Compound	Symmetry	System	Functional	Remark	Charge-state transition level (+/−) referenced to the VBM [eV]	Charge-state transition level (+/−) under the CBM [eV]
HgBeS2	Pna21	point defect Cl_S, 4a position with (x, y, z) = (0.11, 0.16, 0.6)	r²SCAN with HSE06 band edges	further charges may be stable	2.36	0.22